| crystal | symmetry | method | volume per atom [Å^3/atom] |
|---|---|---|---|
| Ni₃AuInBi | P3m1 | r²SCAN+rVV10 | 15 |
| Ca₅LaN₄ | C2/m | LDA | 20 |